Compound & Space group & Functional & Remark & Result \\
\hline
Ti16GdNaGe14O48 & P1 & r2SCAN+U+rVV10 & - & volume of the conventional unit cell (Z = 1) 1067 Å³ \\
HfAuAl & No. 187 & DFT-r2SCAN & - & cell volume V 53.73 Å³; number of atoms in the cell 3 \\
Mn$_{5}$B$_{2}$ & No. 15 & SevenNet-l3i5 (machine-learned potential) & - & volume of the conventional unit cell 263.1 Å³; number of atoms in the cell 28; volume per atom 9.396 Å³ \\
BaMg$_{9}$Pt$_{2}$ & No. 141 & DFT-r2SCAN & - & unit cell volume (48 atoms) 1072 Å³ \\
MgHg$_{2}$ZnTe$_{4}$ & No. 25 & MACE-MPA-0 (machine-learned potential) & - & cell volume 276.8 Å³; number of atoms in the cell 8; volume per atom 34.60 Å³ \\
LaGe$_{2}$TaO$_{6}$ & No. 12 & DFT-PBEsol & - & unit cell volume 294.4 Å³; number of formula units Z 2; volume per atom 14.72 Å³ \\
Rh$_{2}$TaGa & No. 225 & DFT-PBEsol & - & unit cell volume 235.0 Å³; number of formula units Z 4 \\
LaPtInO$_{6}$ & No. 149 & DFT-r2SCAN & - & unit cell volume (Z = 1) 128.9 Å³; volume per atom 14.32 Å³ \\
MnCo3 & Pm-3m & DFT-r2SCAN & doubtful & volume of the conventional unit cell 46.97 Å³; number of atoms in the cell 4 \\
HgBe$_{4}$Te$_{5}$ & No. 82 & r2SCAN+rVV10 & - & cell volume (20 atoms) 488.0 Å³ \\
Y$_{4}$Al$_{2}$P & No. 12 & DFT-r2SCAN & - & volume of the unit cell 364.7 Å³; number of formula units Z 2 \\
LaBe$_{2}$Si$_{2}$ & No. 139 & DFT-r2SCAN & - & unit cell volume 161.0 Å³; number of atoms in the cell 10 \\